DFT results

* ScMgAg₄ (#65): r²SCAN intraband plasma frequency 5.26 eV, v_F,rms 6.15 ×10⁵ m/s, ρ_0λ product 11.6 ×10⁻¹⁶ Ω m², smallest principal plasma frequency 5.10 eV, plasma frequency along the direction where it is highest 5.47 eV, resistivity–mean free path product along the best axis 10.2 ×10⁻¹⁶ Ω m²
* gallium monosulfide (GaS) (#166), vacant Ga site (Va_Ga), growth conditions most conducive to defect formation: r2SCAN+rVV10 with HSE06 band edges (remark: further charges may be stable) defect formation energy ΔH_D,q (q = +1, E_F = E_V) 3.21 eV, defect formation energy ΔH_D,q (q = 0, E_F = E_V) 2.49 eV, defect formation energy ΔH_D,q (q = -1, E_F = E_V) 2.59 eV, defect formation energy ΔH_D,q (q = -2, E_F = E_V) 4.70 eV, defect formation energy ΔH_D,q (q = -3, E_F = E_V) 6.72 eV
* Cu2CdSnTe4 (Aem2): r²SCAN enthalpy of formation -0.2 eV atom⁻¹
* 4H-carborundum, O–Si complex (Oᵢ–Si_C): HSE06 (remark: the host may rearrange around Si_C–O_i(+4); Si_C–O_i(+4) may not be converged; shallow levels aren't counted) most positive stable net charge 4 e